First-principles data

Task: estimate the DFT (r2SCAN) result for Hf₄TiN₅ in No. 87.
Answer: abs(m_spin) on Ti (SOC) 0.28 μB and net spin magnetisation including spin-orbit coupling 0.30 μB per formula unit